First-principles data

Q: What does r2SCAN meta-GGA give for MoCoIr2 [Ama2]?
A: The mean Bader charge (Mo) is 1.06 e, the mean Bader charge (Co) is 0.18 e and the mean Bader charge (Ir) is -0.62 e.

Q: What does r2SCAN+rVV10 give for FrPbBi [Imm2]?
A: The mean Bader charge (Fr) is 0.68 e, the mean Bader charge (Pb) is -0.20 e and the mean Bader charge (Bi) is -0.49 e.

Task: estimate the r2SCAN meta-GGA result for Ra3CdSi2O8 [P-3m1].
Answer: mean Bader charge (Ra) 1.65 e, mean Bader charge (Cd) 1.38 e, mean Bader charge (Si) 3.28 e and mean Bader charge (O) -1.61 e

Q: What does r2SCAN meta-GGA give for Mg₃TeO₆ [R3, No. 146]?
A: The mean Bader charge (Mg) is 1.76 e, the mean Bader charge (Te) is 3.43 e and the mean Bader charge (O) is -1.45 e.

Task: estimate the r2SCAN+U result for Ba3NiSn2O9 [P-3m1].
Answer: mean Bader charge (Ba) 1.58 e, mean Bader charge (Ni) 1.52 e, mean Bader charge (Sn) 2.55 e and mean Bader charge (O) -1.26 e

Task: estimate the r2SCAN meta-GGA result for BaInGa3 [I4mm].
Answer: mean Bader charge (Ba) 1.23 e, mean Bader charge (In) -0.30 e and mean Bader charge (Ga) -0.31 e

Q: What does r2SCAN+rVV10 give for Fr₅AgPoO₂ [P4/mmm, No. 123]?
A: The mean Bader charge (Fr) is 0.75 e, the mean Bader charge (Ag) is 0.20 e, the mean Bader charge (Po) is -1.36 e and the mean Bader charge (O) is -1.29 e.

Q: What does r2SCAN meta-GGA give for Mg₃ZnO₄ [P4/mmm, No. 123]?
A: The mean Bader charge (Mg) is 1.75 e, the mean Bader charge (Zn) is 1.31 e and the mean Bader charge (O) is -1.64 e.